Calculated properties

Boltzmann equation in r2SCAN gives Mg2Ni2Al2O9 (magnesium nickel aluminum oxide) (P-3c1) (temperature: 300) a lattice thermal conductivity (κ_xx + κ_yy + κ_zz)/3 at room temperature (r2SCAN, BTE) of 17.06 W m-1 K-1, a lattice thermal conductivity along the least conductive direction at room temperature (r2SCAN) of 15.9 W m-1 K-1, a r2SCAN Boltzmann-transport lattice thermal conductivity anisotropy (highest/lowest direction) at room temperature of 1.22, a r2SCAN Boltzmann-equation mean phonon linewidth relative to frequency at room temperature of 0.77 % and a wave-like tunneling fraction of the lattice thermal conductivity at room temperature from the Boltzmann transport equation with r2SCAN of 3.95 %.

Boltzmann equation in r2SCAN+D4 gives Bi10Te3 (bismuth telluride) (R-3m) (remark: without scattering by electrons; metallic, and in good metals electrons carry most of the heat; the lattice part leaves out scattering by electrons, so may be too high) a lattice thermal conductivity (κ_xx + κ_yy + κ_zz)/3 at room temperature (r2SCAN, BTE) of 1.54 W m-1 K-1.